{"compound": "Cs4RuO4", "space_group": "C2/m", "method": "r2SCAN+rVV10 shifted to the HSE06 gap", "theoretical absorption edge offset above Eg [eV]": 0.09, "direct-transition absorption onset at α = 10 × 10⁴ cm⁻¹ [eV]": 2.81, "α_direct at λ = 589 nm [per μm]": 1.2, "photovoltaic efficiency limit of a 0.5 μm film from direct optical transitions [%]": 8.2}
{"compound": "K3NaSn3Se8", "space_group": "P4/nbm", "method": "r2SCAN+rVV10 shifted to the HSE06 gap", "theoretical absorption edge offset above Eg [eV]": 0.10, "direct-transition absorption onset at α = 10 × 10⁴ cm⁻¹ [eV]": 2.98, "α_direct at λ = 589 nm [per μm]": 0.00, "photovoltaic efficiency limit of a 0.5 μm film from direct optical transitions [%]": 12.0}
{"compound": "Ba5Ru2O9(O2)", "space_group": "C2/c", "method": "r2SCAN shifted to the HSE06 gap", "theoretical absorption edge offset above Eg [eV]": 0.06, "direct-transition absorption onset at α = 10 × 10⁴ cm⁻¹ [eV]": 2.92, "α_direct at λ = 589 nm [per μm]": 0.00, "photovoltaic efficiency limit of a 0.5 μm film from direct optical transitions [%]": 7.6}
{"compound": "MgMnSb2S4Br2", "space_group": "C2/m", "method": "r2SCAN+rVV10 shifted to the HSE06 gap", "theoretical absorption edge offset above Eg [eV]": 0.22, "direct-transition absorption onset at α = 10 × 10⁴ cm⁻¹ [eV]": 3.06, "α_direct at λ = 589 nm [per μm]": 0.00, "photovoltaic efficiency limit of a 0.5 μm film from direct optical transitions [%]": 10.5}
{"compound": "FrPH2", "space_group": "Pmmn", "method": "r2SCAN+rVV10 shifted to the HSE06 gap", "theoretical absorption edge offset above Eg [eV]": 0.04, "direct-transition absorption onset at α = 10 × 10⁴ cm⁻¹ [eV]": 3.78, "α_direct at λ = 589 nm [per μm]": 0.00, "photovoltaic efficiency limit of a 0.5 μm film from direct optical transitions [%]": 9.8}
{"compound": "Li2TeS3", "space_group": "P21/c", "method": "r2SCAN shifted to the HSE06 gap", "theoretical absorption edge offset above Eg [eV]": 0.24, "direct-transition absorption onset at α = 10 × 10⁴ cm⁻¹ [eV]": 2.63, "α_direct at λ = 589 nm [per μm]": 1.3, "photovoltaic efficiency limit of a 0.5 μm film from direct optical transitions [%]": 20.9}
{"compound": "Tl4GaBr5", "space_group": "I4/mmm", "method": "r2SCAN+rVV10 shifted to the HSE06 gap", "theoretical absorption edge offset above Eg [eV]": 0.03, "direct-transition absorption onset at α = 10 × 10⁴ cm⁻¹ [eV]": 3.55, "α_direct at λ = 589 nm [per μm]": 0.00, "photovoltaic efficiency limit of a 0.5 μm film from direct optical transitions [%]": 10.5}
{"compound": "NaAlPo2", "space_group": "I4/mcm", "method": "r2SCAN shifted to the HSE06 gap+SOC", "theoretical absorption edge offset above Eg [eV]": 0.34, "direct-transition absorption onset at α = 10 × 10⁴ cm⁻¹ [eV]": 2.04, "α_direct at λ = 589 nm [per μm]": 15, "photovoltaic efficiency limit of a 0.5 μm film from direct optical transitions [%]": 22.4}
{"compound": "BaLaMnN4", "space_group": "P21/m", "method": "r2SCAN shifted to the HSE06 gap", "theoretical absorption edge offset above Eg [eV]": 0.11, "direct-transition absorption onset at α = 10 × 10⁴ cm⁻¹ [eV]": 2.57, "α_direct at λ = 589 nm [per μm]": 0.00, "photovoltaic efficiency limit of a 0.5 μm film from direct optical transitions [%]": 17.7}
{"compound": "Bi3GaTe6", "space_group": "Cmc21", "method": "r2SCAN shifted to the HSE06 gap+SOC", "theoretical absorption edge offset above Eg [eV]": 0.20, "direct-transition absorption onset at α = 10 × 10⁴ cm⁻¹ [eV]": 0.75, "α_direct at λ = 589 nm [per μm]": 62, "photovoltaic efficiency limit of a 0.5 μm film from direct optical transitions [%]": 8.2}
{"compound": "KAgIBr6", "space_group": "P1", "method": "r2SCAN+rVV10 shifted to the HSE06 gap", "theoretical absorption edge offset above Eg [eV]": 0.03, "direct-transition absorption onset at α = 10 × 10⁴ cm⁻¹ [eV]": 1.06, "photovoltaic efficiency limit of a 0.5 μm film from direct optical transitions [%]": 30.6}
{"compound": "Ru2Sb3As", "space_group": "Pm", "method": "r2SCAN shifted to the HSE06 gap", "theoretical absorption edge offset above Eg [eV]": 0.66, "direct-transition absorption onset at α = 10 × 10⁴ cm⁻¹ [eV]": 1.32, "α_direct at λ = 589 nm [per μm]": 21, "photovoltaic efficiency limit of a 0.5 μm film from direct optical transitions [%]": 7.0}
{"compound": "Tl5CoCl8", "space_group": "I-4m2", "method": "r2SCAN+U+rVV10 shifted to the HSE06 gap", "theoretical absorption edge offset above Eg [eV]": 0.07, "direct-transition absorption onset at α = 10 × 10⁴ cm⁻¹ [eV]": 1.72, "α_direct at λ = 589 nm [per μm]": 16, "photovoltaic efficiency limit of a 0.5 μm film from direct optical transitions [%]": 28.6}
{"compound": "PbCe2Cl2", "space_group": "P-3m1", "method": "r2SCAN+rVV10 shifted to the HSE06 gap", "theoretical absorption edge offset above Eg [eV]": 0.19, "direct-transition absorption onset at α = 10 × 10⁴ cm⁻¹ [eV]": 1.04, "α_direct at λ = 589 nm [per μm]": 38, "photovoltaic efficiency limit of a 0.5 μm film from direct optical transitions [%]": 20.6}
{"compound": "Si", "space_group": "Cm", "method": "r2SCAN shifted to the HSE06 gap", "theoretical absorption edge offset above Eg [eV]": 0.68, "direct-transition absorption onset at α = 10 × 10⁴ cm⁻¹ [eV]": 2.73, "α_direct at λ = 589 nm [per μm]": 0.058, "photovoltaic efficiency limit of a 0.5 μm film from direct optical transitions [%]": 10.6}
{"compound": "PdSi64", "space_group": "R-3m", "method": "r2SCAN shifted to the HSE06 gap", "theoretical absorption edge offset above Eg [eV]": 0.99, "direct-transition absorption onset at α = 10 × 10⁴ cm⁻¹ [eV]": 2.85, "α_direct at λ = 589 nm [per μm]": 1.4, "photovoltaic efficiency limit of a 0.5 μm film from direct optical transitions [%]": 13.8}
{"compound": "Ba5Co5O13Cl", "space_group": "C2/m", "method": "r2SCAN+U shifted to the HSE06 gap", "theoretical absorption edge offset above Eg [eV]": 0.63, "direct-transition absorption onset at α = 10 × 10⁴ cm⁻¹ [eV]": 2.77, "α_direct at λ = 589 nm [per μm]": 2.0, "photovoltaic efficiency limit of a 0.5 μm film from direct optical transitions [%]": 12.9}
{"compound": "In2O3", "space_group": "R3m", "method": "r2SCAN shifted to the HSE06 gap", "theoretical absorption edge offset above Eg [eV]": 0.50, "direct-transition absorption onset at α = 10 × 10⁴ cm⁻¹ [eV]": 3.33, "α_direct at λ = 589 nm [per μm]": 0.00, "photovoltaic efficiency limit of a 0.5 μm film from direct optical transitions [%]": 8.9}
{"compound": "SrB2Se6", "space_group": "Cmce", "method": "r2SCAN+rVV10 shifted to the HSE06 gap", "theoretical absorption edge offset above Eg [eV]": 0.52, "direct-transition absorption onset at α = 10 × 10⁴ cm⁻¹ [eV]": 3.15, "α_direct at λ = 589 nm [per μm]": 0.00, "photovoltaic efficiency limit of a 0.5 μm film from direct optical transitions [%]": 6.5}
{"compound": "CuTeSeCl", "space_group": "P21/c", "method": "r2SCAN+rVV10 shifted to the HSE06 gap", "theoretical absorption edge offset above Eg [eV]": 0.19, "direct-transition absorption onset at α = 10 × 10⁴ cm⁻¹ [eV]": 2.22, "α_direct at λ = 589 nm [per μm]": 4.2, "photovoltaic efficiency limit of a 0.5 μm film from direct optical transitions [%]": 21.4}
{"compound": "Li3CaReN3", "space_group": "R-3", "method": "r2SCAN shifted to the HSE06 gap", "theoretical absorption edge offset above Eg [eV]": 0.12, "direct-transition absorption onset at α = 10 × 10⁴ cm⁻¹ [eV]": 2.06, "α_direct at λ = 589 nm [per μm]": 11, "photovoltaic efficiency limit of a 0.5 μm film from direct optical transitions [%]": 22.0}
{"compound": "Li2TlSbBr6", "space_group": "R-3", "method": "r2SCAN shifted to the HSE06 gap+SOC", "theoretical absorption edge offset above Eg [eV]": 0.06, "direct-transition absorption onset at α = 10 × 10⁴ cm⁻¹ [eV]": 3.18, "α_direct at λ = 589 nm [per μm]": 0.00, "photovoltaic efficiency limit of a 0.5 μm film from direct optical transitions [%]": 9.6}
{"compound": "KMoCl6", "space_group": "C2/c", "method": "r2SCAN+U+rVV10 shifted to the HSE06 gap", "theoretical absorption edge offset above Eg [eV]": 0.10, "direct-transition absorption onset at α = 10 × 10⁴ cm⁻¹ [eV]": 2.04, "α_direct at λ = 589 nm [per μm]": 12, "photovoltaic efficiency limit of a 0.5 μm film from direct optical transitions [%]": 26.0}
{"compound": "C6H4KNO3", "space_group": "P21/c", "method": "r2SCAN+rVV10 shifted to the HSE06 gap", "theoretical absorption edge offset above Eg [eV]": 0.06, "direct-transition absorption onset at α = 10 × 10⁴ cm⁻¹ [eV]": 2.69, "α_direct at λ = 589 nm [per μm]": 0.00, "photovoltaic efficiency limit of a 0.5 μm film from direct optical transitions [%]": 8.2}
{"compound": "PbHg2O4", "space_group": "C2/m", "method": "r2SCAN shifted to the HSE06 gap", "theoretical absorption edge offset above Eg [eV]": 0.53, "direct-transition absorption onset at α = 10 × 10⁴ cm⁻¹ [eV]": 2.64, "α_direct at λ = 589 nm [per μm]": 7.5, "photovoltaic efficiency limit of a 0.5 μm film from direct optical transitions [%]": 17.7}
{"compound": "MnCl3", "space_group": "C2/c", "method": "r2SCAN+U+rVV10 shifted to the HSE06 gap", "theoretical absorption edge offset above Eg [eV]": 0.01, "direct-transition absorption onset at α = 10 × 10⁴ cm⁻¹ [eV]": 2.72, "α_direct at λ = 589 nm [per μm]": 0.00, "photovoltaic efficiency limit of a 0.5 μm film from direct optical transitions [%]": 15.4}
{"compound": "Sr4AsBr5", "space_group": "C2/m", "method": "r2SCAN+rVV10 shifted to the HSE06 gap", "theoretical absorption edge offset above Eg [eV]": 0.02, "direct-transition absorption onset at α = 10 × 10⁴ cm⁻¹ [eV]": 3.49, "α_direct at λ = 589 nm [per μm]": 0.00, "photovoltaic efficiency limit of a 0.5 μm film from direct optical transitions [%]": 9.6}
{"compound": "Cu2ZnO4", "space_group": "I41/a", "method": "r2SCAN shifted to the HSE06 gap", "theoretical absorption edge offset above Eg [eV]": 0.06, "direct-transition absorption onset at α = 10 × 10⁴ cm⁻¹ [eV]": 2.31, "α_direct at λ = 589 nm [per μm]": 1.6, "photovoltaic efficiency limit of a 0.5 μm film from direct optical transitions [%]": 20.2}
{"compound": "K2PbTh2Te6", "space_group": "C2/m", "method": "r2SCAN+rVV10 shifted to the HSE06 gap", "theoretical absorption edge offset above Eg [eV]": 0.28, "direct-transition absorption onset at α = 10 × 10⁴ cm⁻¹ [eV]": 2.86, "α_direct at λ = 589 nm [per μm]": 0.00, "photovoltaic efficiency limit of a 0.5 μm film from direct optical transitions [%]": 8.1}
{"compound": "ZnSnTeO6", "space_group": "P-31c", "method": "r2SCAN shifted to the HSE06 gap", "theoretical absorption edge offset above Eg [eV]": 0.39, "direct-transition absorption onset at α = 10 × 10⁴ cm⁻¹ [eV]": 4.57, "α_direct at λ = 589 nm [per μm]": 0.00, "photovoltaic efficiency limit of a 0.5 μm film from direct optical transitions [%]": 5.3}
{"compound": "Ca2BiH", "space_group": "P4/nmm", "method": "r2SCAN shifted to the HSE06 gap+SOC", "theoretical absorption edge offset above Eg [eV]": 1.01, "direct-transition absorption onset at α = 10 × 10⁴ cm⁻¹ [eV]": 2.19, "α_direct at λ = 589 nm [per μm]": 7.2, "photovoltaic efficiency limit of a 0.5 μm film from direct optical transitions [%]": 5.7}
{"compound": "C14H10N2O2", "space_group": "P-1", "method": "r2SCAN+rVV10 shifted to the HSE06 gap", "theoretical absorption edge offset above Eg [eV]": 0.02, "direct-transition absorption onset at α = 10 × 10⁴ cm⁻¹ [eV]": 2.53, "α_direct at λ = 589 nm [per μm]": 0.00, "photovoltaic efficiency limit of a 0.5 μm film from direct optical transitions [%]": 12.7}